Computed values

crystal; space group; case; theory; remark; result
MgGeTeO6; P-31c; Li_Mg center; r²SCAN with HSE06 band edges; further charges may be stable; "transition level above valence band (0/-1) 1.25 eV; transition level below conduction band (0/-1) 3.48 eV"
pyrite-type rhodium dioxide; -; -; DFT-r2SCAN; -; states at the Fermi level 0.33 per eV per atom
CsHfSe2F; P2_1/m; -; r²SCAN+rVV10; -; electron mass (along b) 0.25 m_e
C16H10CdCl2N10S2; P-1; -; r²SCAN+rVV10; -; "electron density of states mass 4.8 m_e; effective density of conduction states at 300 K 2.7e+20 per cm³; distance to the next conduction band 0.48 eV; hole mass 4.5 m_e; hole density of states mass 6.4 m_e; effective density of valence states at 300 K 4.1e+20 per cm³"